Calculated properties

Co3Pt5 (space group #123) was studied in PBEsol, where its unit cell volume (Z = 1) equals 107.7 Å³ and its volume per atom equals 13.46 Å³.